DFT results

Mg4Te3Se (R3m) by r²SCAN+rVV10 => volume of the conventional unit cell (hexagonal axes) 754.6 Å³, number of formula units Z 3
ScGaN₂ (I4₁/amd, tetragonal) by GGA-PBEsol => volume of the conventional unit cell 167.2 Å³, number of atoms in the cell 16, volume per atom 10.45 Å³